DFT results

According to MS-B86bl, PtSi4 (space group Ccce, #68) has a near-Fermi-level density of states (DOS, window half-width ≈ 0.2 eV) of 0.090 states/eV per atom.
According to BEEF-vdW, Co2Pd2Ni3 (space group R3m, #160) has a near-Fermi-level density of states (DOS, window half-width ≈ 0.2 eV) of 1.269 states/eV per atom, a DOS spin polarization near EF of -70.00 % and a maximum site-projected spin moment of 1.825 Bohr magnetons.
According to optB88-vdW+SOC, Rh3CuGa2 (space group P-3m1, #164) has a near-Fermi-level density of states (DOS, window half-width ≈ 0.2 eV) of 0.501 states/eV per atom.
At the HSE06 level, AuAg5 (space group P-62m, #189) shows a near-Fermi-level density of states (DOS, window half-width ≈ 0.2 eV) of 0.238 states/eV per atom.
At the WC level, CrRh2Te4 (space group C2/m, #12) shows a near-Fermi-level density of states (DOS, window half-width ≈ 0.2 eV) of 0.661 states/eV per atom, a DOS spin polarization near EF of 0.37 % and a maximum site-projected spin moment of 2.652 Bohr magnetons.
At the LDA level, RuNiAl2 (space group Fm-3m) shows a near-Fermi-level density of states (DOS, window half-width ≈ 0.2 eV) of 0.404 states/eV per atom and a Fermi-surface average of vF of 4.545 10⁵ m/s.
At the revTPSS level, BaAs2N (space group C2/m) shows a near-Fermi-level density of states (DOS, window half-width ≈ 0.2 eV) of 0.083 states/eV per atom.
According to LDA, ZnRh2Pt (space group I4/mmm, #139) (remark: doubtful: the average over energy may be far from the value at the Fermi level itself, and can even change the other way) has a near-Fermi-level density of states (DOS, window half-width ≈ 0.2 eV) of 1.073 states/eV per atom.
At the optB88-vdW level, VPd6In (space group P4/mmm) shows a near-Fermi-level density of states (DOS, window half-width ≈ 0.2 eV) of 0.588 states/eV per atom, a DOS spin polarization near EF of 54.49 % and a maximum site-projected spin moment of 1.039 Bohr magnetons.
At the rev-vdW-DF2 level, Hf2TaSn (space group Cmcm, #63) shows a near-Fermi-level density of states (DOS, window half-width ≈ 0.2 eV) of 0.740 states/eV per atom.
At the PBEsol level, Zr2CuAs4 (space group P-4m2) shows a near-Fermi-level density of states (DOS, window half-width ≈ 0.2 eV) of 0.252 states/eV per atom, a VRH shear modulus G of 56.71 GPa, a polycrystalline Young's modulus (Hill) of 147.1 GPa, an elastic constant C11 of 201.7 GPa, an elastic constant C12 of 93.08 GPa and an elastic constant C13 of 93.60 GPa.
According to HISS, HfFe5 (space group F-43m, #216) (at 5 GPa) has a near-Fermi-level density of states (DOS, window half-width ≈ 0.2 eV) of 0.166 states/eV per atom, a DOS spin polarization near EF of 35.38 % and a maximum site-projected spin moment of 3.176 Bohr magnetons.
At the WC level, HfPt3Zn2 (space group P4/mmm, #123) shows a near-Fermi-level density of states (DOS, window half-width ≈ 0.2 eV) of 0.458 states/eV per atom.
At the vdW-DF3-opt2 level, ScNi2P2 (space group P-3m1, #164) (remark: doubtful: the average over energy may be far from the value at the Fermi level itself, and can even change the other way) shows a near-Fermi-level density of states (DOS, window half-width ≈ 0.2 eV) of 0.775 states/eV per atom.
At the LDA level, Mn2FeGaN (space group P4/mmm, #123) shows a near-Fermi-level density of states (DOS, window half-width ≈ 0.2 eV) of 1.056 states/eV per atom, a DOS spin polarization near EF of -10.58 % and a maximum site-projected spin moment of 2.177 Bohr magnetons.
According to PBEsol, FeCoPtNi5 (space group Pmm2) has a near-Fermi-level density of states (DOS, window half-width ≈ 0.2 eV) of 1.109 states/eV per atom, a DOS spin polarization near EF of -62.01 % and a maximum site-projected spin moment of 2.779 Bohr magnetons.
At the PBEsol level, V3W5 (space group Im-3m, #229) shows a near-Fermi-level density of states (DOS, window half-width ≈ 0.2 eV) of 0.538 states/eV per atom.
At the r2SCAN+D3(BJ) level, TiPtTe4 (space group P2/m, #10) (at 0.5 GPa) shows a near-Fermi-level density of states (DOS, window half-width ≈ 0.2 eV) of 0.514 states/eV per atom.
According to r2SCAN+SOC, Heusler TiPd2In has a near-Fermi-level density of states (DOS, window half-width ≈ 0.2 eV) of 0.794 states/eV per atom.
At the HSE06 level, Sc2Zn4AlGa3 (space group C222) shows a near-Fermi-level density of states (DOS, window half-width ≈ 0.2 eV) of 0.193 states/eV per atom.
At the HISS+SOC level, Ti4GaGe (space group P4/mmm) (on the lattice of V4GaGe) shows a near-Fermi-level density of states (DOS, window half-width ≈ 0.2 eV) of 0.272 states/eV per atom.
According to WC, Au3Ag3Sn2 (space group P-6m2, #187) (on the lattice of Ni3Ag3Sn2) has a near-Fermi-level density of states (DOS, window half-width ≈ 0.2 eV) of 0.230 states/eV per atom.
At the AM05 level, BaRh2Sn (space group R-3m, #166) shows a near-Fermi-level density of states (DOS, window half-width ≈ 0.2 eV) of 0.724 states/eV per atom and a Fermi-surface average of vF of 4.228 10⁵ m/s.
According to LDA (VWN), Ag9Au (space group Pmmm, #47) (remark: doubtful: the k-mesh, or the interpolation on it, may be too coarse) has a near-Fermi-level density of states (DOS, window half-width ≈ 0.2 eV) of 0.267 states/eV per atom.